DFT results

When Sr2GaTaO6 (I4/m) is calculated with r²SCAN, the volume of the unit cell is 245.6 Å³, the number of atoms in the cell is 20 and the volume per atom is 12.28 Å³.
When cubic cesium thorium iodide Cs2ThI6 (Fm-3m, No. 225) is calculated with PBEsol, the volume of the unit cell (36 atoms) is 1682 Å³ and the volume per atom is 46.72 Å³.
When CuAu-ordered GaSb0.5As0.5 is calculated with r²SCAN, the volume of the unit cell is 102.9 Å³ and the number of atoms in the cell is 4.
When monoclinic SnGe2O6 (C2, No. 5) is calculated with PBE, the volume of the unit cell is 281.5 Å³ and the number of formula units Z is 2.
We ran BEEF-vdW on tetragonal WCo2Ni intermetallic (P4/mmm, No. 123) and found that its volume of the unit cell (Z = 1) is 47.23 Å³.
When NdTe2 (P4/nmm) is calculated with r2SCAN+rVV10, the volume of the unit cell (6 atoms) is 183.8 Å³.
We ran rigid-ion Morse (force field) on rhombohedral scandium lithium oxide ScLiO2 (R-3m, No. 166) and found that its volume of the unit cell (hexagonal axes, Z = 3) is 154.4 Å³.
When tetragonal manganese nickel nitride MnNiN2 (I-42d, No. 122) is calculated with r²SCAN, the volume of the unit cell is 154.7 Å³, the number of atoms in the cell is 16 and the volume per atom is 9.669 Å³.